FeCo5Ir6 (P2/m) / r2SCAN meta-GGA / total magnetic moment per atom 0.0 μB per atom
PbS (P4/ncc) / r2SCAN+rVV10 / total magnetic moment per atom 0.0 μB per atom
AuPaTh2As2 (P-3m1) / r2SCAN+rVV10 (remark: the magnetic order is undecided) / total magnetic moment per atom 0.0 μB per atom
Mn2LaBaS5 (P4/mmm) / DFT (PBEsol) / total magnetic moment per atom 0.9 μB per atom
GaRhCoTa (F-43m) / r2SCAN meta-GGA / total magnetic moment per atom 0.5 μB per atom
Pd2CoRb2S4 (C2/m) / HSE06 hybrid DFT / total magnetic moment per atom 0.0 μB per atom
K2Sn2S3 (P21/c) / r2SCAN+rVV10 / total magnetic moment per atom 0.0 μB per atom
VHf4S9Te (P3m1), same cell size and shape as Hf4ZrS9Te / r2SCAN+D3(BJ) / total magnetic moment per atom 0.1 μB per atom
UInNa2Te4 (P2/m) / r2SCAN+rVV10 / total magnetic moment per atom 0.0 μB per atom
Cu3AsS4 (P-43m) / r2SCAN meta-GGA / total magnetic moment per atom 0.0 μB per atom
Ce5Sb3 (P6_3/mcm) / r2SCAN+rVV10 / total magnetic moment per atom 0.5 μB per atom
AgCu3V4O12 (Im-3) / r2SCAN meta-GGA / total magnetic moment per atom 0.0 μB per atom
ZnVO3 (Cmcm), (010) surface, 10.2 Å film / DFT (PBEsol) / total magnetic moment per atom 0.2 μB per atom
Co3NiGa4 (P4/mmm) / r2SCAN meta-GGA / total magnetic moment per atom 0.0 μB per atom
BiCo3O8 (R-3m), at 20 GPa / DFT-LDA / total magnetic moment per atom 0.2 μB per atom
C6H6CrN4S2 (P2_12_12_1) / r2SCAN+rVV10 / total magnetic moment per atom 0.0 μB per atom